Simulation summary

With r2SCAN+U+SOC, we obtain for hole carriers in rhombohedral CaNiF6 in R-3, no. 148 (remark: The holes are so heavy that they may hop rather than move in bands, which the calculation assumes) a thermopower S with 1e+18 carriers/cm³ at 300 K of 820 uV/K, a thermopower S with 1e+19 carriers/cm³ at 300 K of 622 uV/K, a thermopower S with 1e+20 carriers/cm³ at 300 K of 424 uV/K and a thermopower S with 1e+21 carriers/cm³ at 300 K of 226 uV/K. With r2SCAN with HSE06 band edges, we obtain for an Y monovacancy (VY) in monoclinic YSc5N6 in C2/m, no. 12 a (−3/+3) thermodynamic transition level above the valence band edge of 0.23 eV and a (−3/+3) thermodynamic transition level below the conduction band edge of 0.72 eV.